Calculated properties

Fe2P-type Pd$_{2}$Ge | r2SCAN+rVV10 | bulk modulus 176 GPa
SrLa$_{2}$Mg$_{3}$ [P4/mmm] | r2SCAN | absorptive part of the interband relative permittivity at 3 eV 8.7 | absorptive part of the interband relative permittivity at 5 eV 3.4
Ta3N5 [Cmcm], +1.5% uniaxial strain along [001] | HSE12s | computed band gap 2.25 eV
MnIrO$_{4}$ [P2$_{1}$] | rVV10 (remark: without LO-TO splitting) | highest-frequency Γ mode without LO–TO splitting 542 cm^-1
LuTi$_{2}$Ga$_{4}$ [I4/mmm], +3.6% uniaxial deformation along [001], cell otherwise fixed | PET-OMAD-S (machine-learned potential) | E(ε) − E(0) 8.027 meV/atom | uniaxial stress σ (positive in tension) 4.253 GPa
amorphous Mg$_{70}$Zn$_{27}$Au$_{3}$ | r2SCAN (remark: a learned potential made the glass; this method failed its lab check) | total thermal conductivity (300 K) 15.8 W/(m K) | k$_{e}$ (T = 300 K) 15.3 W/(m K) | κ$_{L}$(300 K) 0.52 W/(m K)
CsCl-type ScMg | r2SCAN | real part of the dielectric function at 633 nm -3.2 | ε$_{2}$ at 633 nm 18
Zn12Sn5Si7N24 [C2], Al on Si's site | the study of a defect (r2SCAN, against HSE06's band edges) | E$_{f}$(defect) at E$_{F}$ = (E$_{V}$ + E$_{C}$)/2 for the most favorable chemical potentials 0.40 eV